First-principles data

According to r2SCAN + SOC, holes in vacancy-ordered double perovskite Rb2TeBr6 [Fm-3m] has a (PF/τ)_max (300 K) of 21 ×10¹⁰ W/(m K² s), a (PF/τ)_max (600 K) of 29 ×10¹⁰ W/(m K² s) and a (PF/τ)_max (900 K) of 31 ×10¹⁰ W/(m K² s).